First-principles data

At the DFT (r2SCAN) level, Sn4CuNi3Ca2 in P-4m2 shows a lightness in the CIE L*a*b* color space of 76, an a* coordinate in CIELAB color space of 3, a CIE 1976 b* coordinate of 11 and a CIE 1976 a,b chroma of 12.